DFT results

Crystal, Symmetry, Functional, Remark, Result
ZnAu2MgCa, I-4m2, DFT (r2SCAN), -, D(EF) with spin-orbit interaction 0.41 per eV per atom
In3Au2Ba2, C2/m, DFT (r2SCAN), -, D(EF) with spin-orbit interaction 0.56 per eV per atom
Sc6Ir5, Immm, DFT (r2SCAN), -, D(EF) with spin-orbit interaction 0.41 per eV per atom; E_coh with spin-orbit coupling 6.12 eV/atom
BiSn3Pd4Ca2, P-4m2, DFT (r2SCAN), -, D(EF) with spin-orbit interaction 0.45 per eV per atom
TaV3Mo8, Cmmm, DFT (r2SCAN), -, D(EF) with spin-orbit interaction 0.57 per eV per atom
Sc2Mg2Au3, R-3m, DFT (r2SCAN), -, D(EF) with spin-orbit interaction 0.58 per eV per atom
AgMgBaSb2, I-4m2, r2SCAN+rVV10, -, D(EF) with spin-orbit interaction 0.33 per eV per atom
Ir3TiLa2P4, P-4m2, DFT (r2SCAN), -, D(EF) with spin-orbit interaction 0.26 per eV per atom; E_coh with spin-orbit coupling 5.71 eV/atom
SnMgCu2Te4, P-42m, r2SCAN+rVV10, -, D(EF) with spin-orbit interaction 0.06 per eV per atom
IrNiLa, C2/m, DFT (r2SCAN), -, D(EF) with spin-orbit interaction 0.48 per eV per atom; E_coh with spin-orbit coupling 5.43 eV/atom
Ga2Au2ZrCa, P-6m2, DFT (r2SCAN), -, D(EF) with spin-orbit interaction 0.23 per eV per atom
SnGaPd6, P4/mmm, DFT (r2SCAN), -, D(EF) with spin-orbit interaction 0.70 per eV per atom
GaPt3Mg2Ce3, Amm2, DFT (r2SCAN), -, D(EF) with spin-orbit interaction 1.44 per eV per atom
Sn5Nb, Pmma, DFT (r2SCAN), -, D(EF) with spin-orbit interaction 0.45 per eV per atom
CuPt-ordered In2SbAs, R3m, r2SCAN+rVV10, -, D(EF) with spin-orbit interaction 0.005 per eV per atom
Bi3Ir2Mg8, Cmmm, DFT (r2SCAN), -, D(EF) with spin-orbit interaction 0.41 per eV per atom
TiMnPt2Ga2, P-3m1, DFT (r2SCAN), -, D(EF) with spin-orbit interaction 0.40 per eV per atom
Ba3Np2N6, I4/mmm, DFT (r2SCAN), -, D(EF) with spin-orbit interaction 0.37 per eV per atom
SnNiKS3, P2_1/m, DFT (r2SCAN), -, D(EF) with spin-orbit interaction 0.14 per eV per atom
Zr2BiS, R3m, DFT (r2SCAN), -, D(EF) with spin-orbit interaction 0.60 per eV per atom
InAuAgPd, I-4m2, DFT (r2SCAN), -, D(EF) with spin-orbit interaction 0.35 per eV per atom
Ga3Zn3Ir2Rh, P-62m, DFT (r2SCAN), -, D(EF) with spin-orbit interaction 0.38 per eV per atom
AuAgRhY, Pmmm, DFT (r2SCAN), -, D(EF) with spin-orbit interaction 0.11 per eV per atom
La4Te3, I-43d, r2SCAN+rVV10, -, D(EF) with spin-orbit interaction 0.33 per eV per atom
Bi2CoTm6, P-62m, r2SCAN+rVV10, 4f levels left out, D(EF) with spin-orbit interaction 0.49 per eV per atom
Sc3Pd2Pt, P-3m1, DFT (r2SCAN), -, D(EF) with spin-orbit interaction 0.61 per eV per atom
Sn2AuFe, P-3m1, DFT (r2SCAN), -, D(EF) with spin-orbit interaction 0.41 per eV per atom
LaAuTe, P4/nmm, r2SCAN+rVV10, -, D(EF) with spin-orbit interaction 0.07 per eV per atom
Sn3ZnIr4Y2, P-4m2, DFT (r2SCAN), -, D(EF) with spin-orbit interaction 0.56 per eV per atom
Al4Au4Mg3, Immm, DFT (r2SCAN), -, D(EF) with spin-orbit interaction 0.30 per eV per atom
Mg2Pd8Bi, C2/m, DFT (r2SCAN), -, D(EF) with spin-orbit interaction 0.36 per eV per atom
Pt8Fe2V, C2/m, DFT (r2SCAN), -, D(EF) with spin-orbit interaction 0.77 per eV per atom; E_coh with spin-orbit coupling 5.33 eV/atom